* Rh₃Li₂As [P4/nmm, No. 129]: r2SCAN meta-GGA magnetic moment 0.00 Bohr magnetons per atom
* amorphous 63.9ZrO₂·19La₂O₃·17Y₂O₃: r2SCAN+rVV10 (remark: a learned potential made the glass; this method failed its lab check; its conductivities tend to be low) diffuson thermal conductivity (Allen-Feldman) at 300 K 0.852 W/m·K, thermal diffusivity at 300 K 0.364 mm²/s
* C₇H₈BrCuNO [P1̄, No. 2]: r2SCAN+rVV10 shifted to the HSE06 gap direct absorption onset at α = 1 μm⁻¹ 3.52 eV, calculated optical absorption onset relative to Eg 0.01 eV, direct absorption onset at α = 10 μm⁻¹ 3.55 eV, direct absorption coefficient at 589 nm 0.00 per μm, photovoltaic efficiency limit of a 0.5 μm film from direct optical transitions 0.7 %
* amorphous 83HfO₂·9TiO₂·8ZrO₂: r2SCAN+rVV10 (remark: a learned potential made the glass) harmonic phonon specific heat at 500 K 0.348 J g⁻¹ K⁻¹, harmonic phonon specific heat at 600 K 0.360 J g⁻¹ K⁻¹
* Tl4In8Sn3Te19 [C2]: r2SCAN+rVV10 density 6.07 g/cm^3, signed distance to the hull of all other phases (positive above) 61 meV/atom, cohesive energy (E_coh) 2.94 eV/atom
* GaNiAgTi [F4̄3m, No. 216]: AM05 cell volume per atom 14.1 Å3/atom
* Pt₄Ni₂Mo₃ [C2/m, No. 12]: r2SCAN meta-GGA heat of formation -0.21 eV/atom
* AlCuNiTi [F4̄3m, No. 216], -1% biaxial strain parallel to (001): HSE12s N(E) within ~0.2 eV of EF 0.344 states/eV per atom, average Fermi velocity 4.462 10⁵ m/s, strain energy 1.249 meV/atom, mean in-plane normal stress in the tension-positive convention -1.675 GPa
* Co₂YSb₂ [I4/mmm, No. 139]: r2SCAN meta-GGA absorptive part of the interband relative permittivity at 0.5 eV 21, absorptive part of the interband relative permittivity at 0.75 eV 23, absorptive part of the interband relative permittivity at 1 eV 21, absorptive part of the interband relative permittivity at 1.25 eV 22, absorptive part of the interband relative permittivity at 1.5 eV 18, absorptive part of the interband relative permittivity at 2 eV 15
* AlPd₅ [C2/m, No. 12], constrained to the Pd₅Sn lattice: HSE06 hybrid DFT min. optical phonon freq. at Γ (imag. as negative) 54.06 cm^-1
* CuDyBaTe₃ [Cmcm, No. 63], evaluated at temperature T = 600 K: r2SCAN+rVV10 median heat-carrier speed in the least thermally conductive direction 1.3 km/s, median lifetime of phonons carrying heat along the worst-conducting direction 12 ps
* Al₂Fe₃Si₃(101̄) surface [P1̄, No. 2], FeAl termination above Si, from the bulk band edges: HSE06 hybrid DFT VBM depth below vacuum 4.24 eV